Simulation summary

Q: What does DFT (PBEsol) give for Pd<sub>5</sub>Ni<sub>2</sub>Sb (palladium nickel antimonide) in I4/mmm (remark: without LO-TO splitting)?
A: The highest zone-center phonon frequency is 238 cm-1.

Q: What does r2SCAN+rVV10 give for CsSbSe<sub>2</sub>(100) surface in P2<sub>1</sub>/c (CsSe-terminated, with Se beneath, from the bulk band edges)?
A: The surface ionization energy is 4.2 eV.

Task: estimate the r2SCAN meta-GGA result for SrLa<sub>2</sub>Nb<sub>2</sub>WO<sub>12</sub> in I4<sub>1</sub>/a.
Answer: net magnetic moment 0.0 μB/atom

Task: estimate the DFT (PBEsol) result for MnNi<sub>2</sub>Li intermetallic in Fm-3m (cell parameters taken from MnPd<sub>2</sub>Li).
Answer: net magnetic moment 1.1 μB/atom

As measured, Ca2SiO4 (larnite, P21/c) has a size of the birefringence of 0.023 (at 589 nm). As measured, Ca2SiO4 (β (larnite), P21/c) has a refractive index of 1.715 (at 589 nm).
Task: estimate the DFT (PBEsol) result for K2NiF4-type dicalcium silicate in I4/mmm.
Answer: lowest optical phonon at the zone centre (negative if imaginary) 193.2 cm⁻¹, mean electronic relative permittivity 3.798, long-wavelength refractive index (mean over directions) 1.949 and birefringence (extraordinary less ordinary index) 0.009

Task: estimate the HSE06+SOC result for CB electrons in NaCdAs (sodium cadmium arsenide) in Pnma.
Answer: Seebeck coefficient at 300 K (doping 1e+18 per cm³) -89 μV/K and Seebeck coefficient at 300 K (doping 1e+19 per cm³) -35 μV/K

Task: estimate the r2SCAN meta-GGA result for TmAuIn in P-62m.
Answer: field gradient Vzz (In) -6.70 ×10²¹ V/m², field gradient's asymmetry (In) 0.57, quadrupole coupling size (In) 125 MHz and highest NQR line (In) 20.3 MHz

Task: estimate the r2SCAN+rVV10 result for YAuSe<sub>2</sub> (yttrium gold selenide) in Pmn2<sub>1</sub> (for T = 300 K).
Answer: lattice thermal conductivity 0.89 W/(m K), isotopically pure lattice thermal conductivity 0.89 W/(m K), lattice thermal conductivity in 100 nm grains 0.79 W/(m K), lattice thermal diffusivity 0.56 mm²/s, isochoric heat capacity 1.60 MJ/(m³ K) and heat capacity weighted anharmonic linewidth percent of frequency 4.7

Q: What does DFT (PBEsol) give for a (110) slab of Ni<sub>7</sub>Si (nickel silicide) in Fm-3m?
A: The surface energy is 2.6 J/m2.

Q: What does r2SCAN+rVV10 give for S substituting for F in SrMnF6 in R-3m (1 in 24)?
A: The largest spin moment on one atom is 2.604 μB.

Q: What does r2SCAN meta-GGA give for Ba2InO3Br in P4/nmm?
A: The rms displacement at 298 K (Ba, c) is 0.093 Å, the rms displacement at 298 K (Ba, perpendicular to c) is 0.097 Å, the rms displacement at 298 K (In, c) is 0.086 Å, the rms displacement at 298 K (In, perpendicular to c) is 0.069 Å, the rms displacement at 298 K (O, c) is 0.116 Å and the rms displacement at 298 K (O, perpendicular to c) is 0.121 Å.

Task: estimate the r2SCAN shifted to the HSE06 gap result for Ba2InGaO5 in Imma.
Answer: onset of direct absorption at 1 per μm 3.75 eV, calculated onset above band gap 0.84 eV, onset of direct absorption at 10 per μm 4.84 eV, direct absorption at 589 nm 0.00 per μm and efficiency of an ideal solar cell 0.5 μm thick by direct absorption 0.3 %